Compound  Space group  Theory  Result
Sn2Mg2Sr  I4/mmm  r²SCAN  volume of the conventional unit cell (Z = 2) 281.6 Å³
NiPd2Co  Cm  EAM (force field)  volume of the conventional unit cell (Z = 2) 105.1 Å³
TiLaNO2  Pmma  r²SCAN  volume of the conventional unit cell 123.1 Å³; number of atoms in the cell 10
AgCuCl2  R3m  MS2  volume of the conventional unit cell (hexagonal axes, Z = 3) 267.6 Å³; volume per atom 22.30 Å³
Ga4P3Sb  Amm2  GFN1-xTB (tight binding)  volume of the conventional unit cell 382.8 Å³; number of formula units Z 2; volume per atom 23.93 Å³
Zn2SiO4  I-42m  PET-OMat-S (machine-learned potential)  volume of the conventional unit cell 179.6 Å³; number of formula units Z 2
RhFe3N  Pm-3m  GGA-PBEsol  volume of the conventional unit cell (Z = 1) 53.83 Å³
Ta2CB  P-3m1  LDA  volume of the conventional unit cell (8 atoms) 96.02 Å³; volume per atom 12.00 Å³
Li8Au  I4/mmm  r²SCAN  volume of the conventional unit cell (Z = 2) 324.9 Å³
DySbTe3  P2/m  rev-vdW-DF2  volume of the conventional unit cell (10 atoms) 336.5 Å³
ThYbGe2O7  C2  r²SCAN  volume of the conventional unit cell (Z = 2) 326.7 Å³; volume per atom 14.85 Å³
Co12Ti2P7  P-6  r²SCAN  volume of the conventional unit cell (21 atoms) 232.3 Å³